First-principles data

Task: estimate the r2SCAN+rVV10 result for monoclinic Ca2AgBi (#11).
Answer: magnetic moment 0.00 μB/formula unit

Q: What does r²SCAN give for tetragonal Mn5CoGa2 (#115)?
A: The magnetic moment is 1.58 μB/formula unit.

Task: estimate the HSE result for Zr3VO8 (Pm-3m) (remark: another spin order may be lower).
Answer: magnetic moment 1.00 μB/formula unit

Q: What does r2SCAN+rVV10 give for tetragonal CaOs2P2 (#139)?
A: The magnetic moment is 0.00 μB/formula unit.

Q: What does GGA-PBEsol give for tetragonal Sc10CuAu (#139) (remark: doubtful: two programs disagree under PBEsol; another spin order may be lower)?
A: The magnetic moment is 2.68 μB/formula unit.

Q: What does HSE give for MnFe3Ni8 (Fmmm) (remark: another spin order may be lower)?
A: The magnetic moment is 19.49 μB/formula unit.

Task: estimate the r²SCAN result for trigonal Ni2In3 (#164).
Answer: magnetic moment 0.00 μB/formula unit

Q: What does HSE06+D3 give for monoclinic Cr2Sn2S5 (#13)?
A: The magnetic moment is 0.00 μB/formula unit.

Q: What does r2SCAN+rVV10 give for CsTaAs2 (C2/c)?
A: The magnetic moment is 0.00 μB/formula unit.

Task: estimate the r²SCAN result for orthorhombic Y3ThN4 (#65).
Answer: magnetic moment 0.00 μB/formula unit

Task: estimate the r2SCAN+rVV10 result for CdBr2·H2O (Pnma).
Answer: magnetic moment 0.00 μB/formula unit

Task: estimate the r²SCAN result for orthorhombic zinc orthostannate (#62).
Answer: magnetic moment 0.00 μB/formula unit

Task: estimate the r²SCAN result for monoclinic cobalt diselenide (#12).
Answer: magnetic moment 0.00 μB/formula unit

Q: What does vdW-DF give for monoclinic Ta3HfMn2Sb2 (#6) (remark: another spin order may be lower)?
A: The magnetic moment is 2.88 μB/formula unit.

Task: estimate the r2SCAN+rVV10 result for rhombohedral AgAuScInO4 (#160).
Answer: magnetic moment 0.00 μB/formula unit

Q: What does r2SCAN+rVV10 give for cubic lanthanum polonide (#225)?
A: The magnetic moment is 0.00 μB/formula unit.

Q: What does r²SCAN give for orthorhombic LuSc5WN8 (#71)?
A: The magnetic moment is 0.00 μB/formula unit.

Task: estimate the r2SCAN+rVV10 result for epsilon-indium monoselenide (#187).
Answer: magnetic moment 0.00 μB/formula unit

Q: What does r2SCAN+rVV10 give for hexagonal potassium bismuth sulfide (#194)?
A: The magnetic moment is 0.00 μB/formula unit.

Task: estimate the PBE+U result for monoclinic NaMnCu2F7 (#15).
Answer: magnetic moment 0.00 μB/formula unit

Q: What does PBEsol+SOC give for trigonal MoVS2Se2 (#156) (remark: another spin order may be lower)?
A: The magnetic moment is 0.77 μB/formula unit.

Task: estimate the LDA result for Fe2CoB2 (P2/m) (remark: another spin order may be lower).
Answer: magnetic moment 4.37 μB/formula unit

Task: estimate the r2SCAN+rVV10 result for monoclinic CuNpCl5 (#15).
Answer: magnetic moment 3.00 μB/formula unit

Q: What does r²SCAN give for hexagonal TiCo6Ge6 (#191)?
A: The magnetic moment is 0.00 μB/formula unit.

Q: What does r2SCAN+rVV10 give for tetragonal rhenium nitride tetrachloride (#79)?
A: The magnetic moment is 0.00 μB/formula unit.

Task: estimate the r2SCAN+SOC result for Fe3Co4Ga (P4/mmm).
Answer: magnetic moment 14.93 μB/formula unit

Task: estimate the r²SCAN result for tetragonal MgCrAs (#129).
Answer: magnetic moment 0.00 μB/formula unit

Task: estimate the LDA result for hexagonal CeCu2Al3 (#191).
Answer: magnetic moment 0.39 μB/formula unit

Task: estimate the GGA-PBEsol result for PaIr3B2 (P6/mmm).
Answer: magnetic moment 0.00 μB/formula unit

Q: What does r2SCAN+rVV10 give for KNi2Te2 (I4/mmm) (remark: the magnetic order is undecided)?
A: The magnetic moment is 0.00 μB/formula unit.

Q: What does GGA-PBEsol give for tetragonal MnFePtNi (#99) (remark: not the ground state)?
A: The magnetic moment is 7.60 μB/formula unit.

Task: estimate the r2SCAN+rVV10 result for monoclinic InSbSiSe5 (#14).
Answer: magnetic moment 0.00 μB/formula unit